Q: What does r²SCAN+rVV10 give for O7Ta2Zr [P21/c]?
A: The magnetic moment per formula unit is 0.00 μB.

Task: estimate the DFT (PBEsol) result for CrIrO4 [Cmmm].
Answer: net magnetisation per formula unit 1.51 Bohr magnetons

Task: estimate the r²SCAN+U result for copper(II) chromate [P-1].
Answer: magnetic moment 0.00 μB per formula unit

Q: What does DFT (r2SCAN) give for CaCuF6Na [P-31c]?
A: The total magnetic moment is 2.00 μB per formula unit.

Q: What does DFT (r2SCAN) give for Ga2Mn4TiZn [I41/amd]?
A: The magnetic moment is 11.67 μB per formula unit.

Q: What does DFT (r2SCAN) give for Mn4Nb8O7 [Cmmm]?
A: The magnetic moment per formula unit is 0.00 μB.

Task: estimate the hybrid DFT (HSE06) result for BaCoMg2 [Cmcm] (remark: another spin order may be lower).
Answer: total magnetic moment 1.53 μB/formula unit

Task: estimate the r²SCAN+rVV10 result for stillwellite-type barium borophosphate.
Answer: total magnetic moment 0.00 μB per formula unit

Task: estimate the DFT (r2SCAN) result for MoV2W [F-43m].
Answer: net magnetisation per formula unit 0.00 Bohr magnetons

Q: What does DFT (r2SCAN) give for As2CoMg2O8 [P-1] (remark: another spin order may be lower)?
A: The total spin moment is 3.00 μB/formula unit.

Task: estimate the DFT (PBEsol) result for Ti2Cu3 [I4/mmm] (remark: other calculations of this phase find no net moment).
Answer: magnetic moment 0.81 μB per formula unit

Q: What does r²SCAN+rVV10 give for InSbTe [R-3m]?
A: The net magnetic moment is 0.00 μB per formula unit.

Q: What does DFT (r2SCAN) give for C3Re4V [P-6m2]?
A: The magnetic moment is 0.00 μB/formula unit.

Q: What does DFT (PBE) give for O3TiY [R-3c] (remark: another spin order may be lower)?
A: The magnetic moment is 0.99 μB per formula unit.

Q: What does PBEsol+U give for CsCrCl3 [C2/m] (remark: not the ground state)?
A: The magnetic moment is 4.0 μB per formula unit.

Q: What does WC give for Cs2RhF5 [P4/mmm]?
A: The total magnetic moment is 0.12 μB per formula unit.

Task: estimate the DFT (r2SCAN) result for Mg2RhPt [Fm-3m].
Answer: net magnetic moment 0.00 μB/formula unit

Task: estimate the RPBE result for hexagonal Gd2O3 [P-3m1] (remark: other calculations of this phase find no net moment).
Answer: total spin moment per formula unit 14.0 μB

Task: estimate the r²SCAN+rVV10 result for alpha-zinc pyrovanadate.
Answer: total magnetic moment 0.00 μB per formula unit

Task: estimate the DFT (LDA) result for CuIrNi [P3m1] (remark: another spin order may be lower).
Answer: magnetic moment 0.60 μB/formula unit

Q: What does DFT (PBEsol) give for NpBr3 [P63/m] (remark: other calculations of this phase find no net moment)?
A: The total magnetic moment is 4.0 μB/formula unit.

Q: What does r²SCAN+rVV10 give for Cs2HfI6 [Fm-3m]?
A: The net moment is 0.00 μB/formula unit.

Q: What does DFT (r2SCAN) give for KCaF3 [Pnma]?
A: The total magnetic moment per formula unit is 0.00 μB.

Q: What does DFT (PBEsol) give for YMn2O6 [P-31m]?
A: The net moment is 5.00 μB/formula unit.

Task: estimate the DFT (r2SCAN) result for TlY2 [P63/mmc].
Answer: magnetic moment per formula unit 0.95 μB

Task: estimate the DFT (r2SCAN) result for Mg4P6Rh6Sc [Im-3m].
Answer: magnetic moment 0.00 μB/formula unit

Q: What does DFT (r2SCAN) give for MnNiPd2 [P4/mmm]?
A: The net magnetisation per formula unit is 5.39 Bohr magnetons.

Task: estimate the DFT (PBEsol) result for Cu2Nb [Fd-3m] (remark: another spin order may be lower).
Answer: magnetic moment per formula unit 0.72 μB

Q: What does r²SCAN+rVV10 give for Br4InNa [P212121]?
A: The total magnetic moment is 0.00 μB/formula unit.

Q: What does DFT (PBEsol) give for LaLiO6Ru2 [Imm2] (remark: another spin order may be lower)?
A: The net magnetic moment is 1.14 μB/formula unit.

Task: estimate the r²SCAN+rVV10 result for CsSb4SnTa3 [P6/mmm].
Answer: magnetic moment 0.00 μB/formula unit

Q: What does DFT (PBE) give for Ni7Si2V6 [Fd-3m] (remark: another spin order may be lower)?
A: The magnetic moment is 1.40 μB per formula unit.